Computed values

- F4MnTl2 (I4/mmm, tetragonal), using the Cs2MnF4 cell parameters: rSCAN largest local spin magnetic moment μ_spin 4.602 μB
- Ag6Cl12In (R-3, rhombohedral): r²SCAN+rVV10 mean Bader basin volume V_Bader of Ag 18.8 Å^3, mean Bader basin volume V_Bader of In 13.4 Å^3, mean Bader basin volume V_Bader of Cl 26.5 Å^3
- As2La4SeSn (P2/m, monoclinic): r²SCAN+rVV10 elastic constant C44 51.5 GPa, elastic constant C55 52.6 GPa, elastic constant C66 39.8 GPa, elastic constant C15 -20.8 GPa, elastic constant C25 20.8 GPa, elastic constant C35 -1.6 GPa
- Tl2UCl6 (P21/c): r²SCAN+U ΔEf -1.73 eV/atom